DFT results

TiCoP (space group P21/m) / DFT (r2SCAN) / unit-cell volume (18 atoms): 216.2 Å³
Ta3Se (space group P42/nbc) / r2SCAN+rVV10 / unit-cell volume: 544.3 Å³ / number of formula units Z: 8
La8Y2In (space group C2/m) / DFT (r2SCAN) / unit-cell volume (22 atoms): 776.4 Å³ / volume per atom: 35.29 Å³
CaPt2SnO6 (space group P2/m) / hybrid DFT (HSE06) / unit-cell volume: 121.5 Å³ / number of atoms in the cell: 10 / volume per atom: 12.15 Å³
Ti3Si3N8 (space group Pm) / DFT-PBE / unit-cell volume (14 atoms): 172.5 Å³ / volume per atom: 12.32 Å³
Cu2ZnZrSe4 (space group I-42m) / DFT-PBEsol / unit-cell volume: 360.9 Å³ / number of formula units Z: 2
PdNiGaAl (space group P4mm) / hybrid DFT (HSE06) / unit-cell volume (Z = 1): 52.51 Å³ / volume per atom: 13.13 Å³
TaPt2S2Se4 (space group P3m1) / rev-vdW-DF2 / unit-cell volume (9 atoms): 190.1 Å³
La4BiAs2Te (space group P2/m) / DFT (r2SCAN) / unit-cell volume: 260.0 Å³ / number of atoms in the cell: 8
CdY2Ag (space group P4/mmm) / MACE-MPA-0 (machine-learned potential) / unit-cell volume (4 atoms): 101.4 Å³
HgF (space group I4/mmm) / vdW-DF2 / unit-cell volume: 162.2 Å³ / number of atoms in the cell: 8
GeSn8C (space group R3m) / GFN1-xTB (tight binding) / unit-cell volume (hexagonal axes, 30 atoms): 842.0 Å³ / volume per atom: 28.07 Å³